Calculated properties

a learned potential, harmonic, at constant volume, without any electrons' part, on a structure that the potential relaxed and DFT didn't gives Mg2HgSe3 (space group Cc) a harmonic heat capacity at 298 K by a learned potential of 139.8 J/(mol K).
PET-MAD, harmonic, at constant volume, on a structure that the potential relaxed and DFT didn't predicts that Mg3SnP2Se2 (space group Pmc21) has a harmonic heat capacity at 298 K by a learned potential of 180.0 J/(mol K).
a learned potential, harmonic, at constant volume, on a structure that the potential relaxed and DFT didn't gives BNSO5F2 (space group P1) a harmonic heat capacity at 298 K by a learned potential of 156 J/(mol K).
a learned potential, harmonic, at constant volume, without any electrons' part, on a structure that the potential relaxed and DFT didn't gives ordered K0.25Na2.75AlF6 (space group R3) a harmonic heat capacity at 298 K by a learned potential of 207 J/(mol K).
Experiment gives CaSO4 (anhydrite, Cmcm) a heat capacity of 23.82 cal/(mol K) (298 K, insoluble form). a learned potential, harmonic, at constant volume, without any electrons' part, on a structure that the potential relaxed and DFT didn't gives calcium sulphate (CaSO4) (space group Pmn21) a harmonic heat capacity at 298 K by a learned potential of 97.2 J/(mol K).
PET-MAD, harmonic, at constant volume, on a structure that the potential relaxed and DFT didn't gives GeTa2O7 (space group Pnma) a harmonic heat capacity at 298 K by a learned potential of 184 J/(mol K).
a learned potential, harmonic, at constant volume, without any electrons' part, on a structure that the potential relaxed and DFT didn't gives Zr5Si3B (space group P63/mcm) a harmonic heat capacity at 298 K by a learned potential of 196.2 J/(mol K).
PET-OMat, harmonic, at constant volume, on a structure that the potential relaxed and DFT didn't gives MgNpRuO6 (space group P-1) a harmonic heat capacity at 298 K by a learned potential of 174.6 J/(mol K).
PET-MAD, harmonic, at constant volume, on a structure that the potential relaxed and DFT didn't predicts that Bi2Ge2S5 (space group Pnma) has a harmonic heat capacity at 298 K by a learned potential of 211.5 J/(mol K).
PET-MAD, harmonic, at constant volume, on a structure that the potential relaxed and DFT didn't gives Be2CON2 (space group P63cm) a harmonic heat capacity at 298 K by a learned potential of 66.0 J/(mol K).
a learned potential, harmonic, at constant volume, without any electrons' part, on a structure that the potential relaxed and DFT didn't gives SrTa4O11 (space group P6322) a harmonic heat capacity at 298 K by a learned potential of 298 J/(mol K).
PET-OMat, harmonic, at constant volume, on a structure that the potential relaxed and DFT didn't gives Cu3ZnO4 (space group P-4m2) a harmonic heat capacity at 298 K by a learned potential of 164.8 J/(mol K).
PET-MAD, harmonic, at constant volume, on a structure that the potential relaxed and DFT didn't gives Bi2NiSiS6 (space group P21/c) a harmonic heat capacity at 298 K by a learned potential of 222 J/(mol K).
PET-MAD, harmonic, at constant volume, on a structure that the potential relaxed and DFT didn't predicts that In2SiTe5 (space group C2221) has a harmonic heat capacity at 298 K by a learned potential of 190.4 J/(mol K).
PET-OMat, harmonic, at constant volume, on a structure that the potential relaxed and DFT didn't gives AlZrMoS5 (space group R3m) a harmonic heat capacity at 298 K by a learned potential of 175.2 J/(mol K).
PET-OMat, harmonic, at constant volume, on a structure that the potential relaxed and DFT didn't predicts that Cr2VO5 (space group P-1) has a harmonic heat capacity at 298 K by a learned potential of 146.4 J/(mol K).